First-principles data

With r2SCAN+rVV10, we obtain for BaAuScSe3 in P21/m a field gradient Vzz (Ba) of 3.50 ×10²¹ V/m², a field gradient's asymmetry (Ba) of 0.84, a quadrupole coupling size (Ba) of 20.0 MHz, a highest NQR line (Ba) of 11.1 MHz, a field gradient Vzz (Sc) of -1.54 ×10²¹ V/m² and a field gradient's asymmetry (Sc) of 0.72.